Simulation summary

RhAl2Ni in P3m1, trigonal
functional: DFT-PBE
unit-cell volume (Z = 1): 55.76 Å³

YAlO3 in P3m1, trigonal
functional: PBE+D3(BJ)
volume of the conventional unit cell: 60.21 Å³
number of formula units Z: 1

In3P2Sb in Imm2, orthorhombic
functional: PBE+D3(BJ)
unit cell volume (Z = 2): 344.7 Å³
volume per atom: 28.73 Å³

As3S3O2 in I4/mmm, tetragonal
functional: rVV10
unit cell volume (Z = 4): 544.9 Å³

NaPb in P4/mmm, tetragonal
functional: DFT-PBEsol
cell volume V: 54.88 Å³
number of atoms in the cell: 2

ZnGaSnSb3 in Imm2, orthorhombic
functional: DFT-r2SCAN
unit cell volume (Z = 2): 368.9 Å³
volume per atom: 30.75 Å³

TaNi2 in Fd-3m
functional: SevenNet-l3i5 (machine-learned potential)
volume of the conventional unit cell (24 atoms): 308.9 Å³

YbScRh2Te2 in P-4m2, tetragonal
functional: PET-OMat-S (machine-learned potential)
unit cell volume (Z = 1): 130.3 Å³

BaSrGa8 in C2/m, monoclinic
functional: DFT-PBE
unit cell volume: 454.6 Å³
number of formula units Z: 2

NaLiTe in Pnma, orthorhombic
functional: DFT-PBEsol
cell volume V: 287.4 Å³
number of atoms in the cell: 12
volume per atom: 23.95 Å³

Pb3S2Se in P-3m1, trigonal
functional: PET-MAD-S 1.6 (machine-learned potential)
unit cell volume (Z = 1): 166.0 Å³

HfPtGe in Pnma, orthorhombic
functional: DFT-PBEsol
volume of the unit cell: 198.3 Å³
number of atoms in the cell: 12